Calculated properties

According to r2SCAN, tetragonal Zr2NiRuBi2 (space group I-42d, tetragonal) has an EFG Vzz (Bi) of -11.6 ×10²¹ V/m², a Bi quadrupolar asymmetry parameter ηQ of 0.95, an abs(CQ) for Bi of 119 MHz and a highest pure quadrupole resonance frequency of bismuth of 18.2 MHz.
According to r2SCAN, orthorhombic Nd2TeO6 (space group P212121, orthorhombic) has an EFG Vzz (Te) of -3.69 ×10²¹ V/m² and a Te quadrupolar asymmetry parameter ηQ of 0.71.
At the r2SCAN level, rhombohedral Li2MgPt2Si2 (space group R-3m, rhombohedral) shows an EFG Vzz (Li) of -0.04 ×10²¹ V/m², an EFG Vzz (Mg) of 0.77 ×10²¹ V/m², a Mg quadrupolar asymmetry parameter ηQ of 0.00, an abs(CQ) for Mg of 3.72 MHz, a highest pure quadrupole resonance frequency of magnesium of 1.12 MHz and an EFG Vzz (Si) of 6.77 ×10²¹ V/m².
At the r2SCAN level, RuPt4 (space group I4/m) shows an EFG Vzz (Ru) of -0.49 ×10²¹ V/m², a Ru quadrupolar asymmetry parameter ηQ of 0.00, an abs(CQ) for Ru of 5.43 MHz and a highest pure quadrupole resonance frequency of ruthenium of 1.63 MHz.